Calculated properties

PbTi6C5 (P63/mmc) was studied in DFT-r2SCAN, where its total magnetic moment per formula unit equals 0.00 μB.
Within DFT-PBE, IrPtCoRu (P4mm) (remark: another spin order may be lower) is found to have a total magnetic moment per formula unit of 1.55 μB.
CrPS4 (C2/m) was studied in r2SCAN+rVV10, where its total magnetic moment per formula unit equals 0.00 μB.
Hf2FeKO6 (Amm2) was studied in PBE+U (remark: another spin order may be lower), where its total magnetic moment per formula unit equals 5.0 μB.
HoNaF4 (P-1) was studied in r2SCAN0 (remark: 4f moments left out), where its total magnetic moment per formula unit equals 0.00 μB.
Within r2SCAN+rVV10, Ni5Si (Pmmn) (remark: another spin order may be lower) is found to have a total magnetic moment per formula unit of 1.62 μB.
Mn3Cr4Fe3CoSi5 (R3m) was studied in DFT-PBEsol (remark: doubtful; another spin order may be lower), where its total magnetic moment per formula unit equals 2.22 μB.
FeInLi2O4 (I-4m2) was studied in DFT-PBE (remark: other calculations of this phase find no net moment), where its total magnetic moment per formula unit equals 4.09 μB.
Within DFT-r2SCAN, Zn3AgO4 (P42/mnm) is found to have a total magnetic moment per formula unit of 0.00 μB.
PtCuS4 (C2/c) was studied in r2SCAN+rVV10, where its total magnetic moment per formula unit equals 0.00 μB.
Within DFT-PBE, alpha-MnTe (P63/mmc) (remark: not the ground state) is found to have a total magnetic moment per formula unit of 4.07 μB.
Within r2SCAN+rVV10, BiRh2Sb (P21/m) is found to have a total magnetic moment per formula unit of 0.00 μB.
Within DFT-PBE, Mg2LaMn9 (P63/mmc) (remark: another spin order may be lower) is found to have a total magnetic moment per formula unit of 6.13 μB.
Within r2SCAN+U, Mo4Al2O9 (P-3c1) is found to have a total magnetic moment per formula unit of 0.00 μB.
Within DFT-r2SCAN, ZnScLa2 (Imm2) is found to have a total magnetic moment per formula unit of 0.00 μB.
BaY2PtO5 (P4/mbm) was studied in DFT-r2SCAN, where its total magnetic moment per formula unit equals 0.00 μB.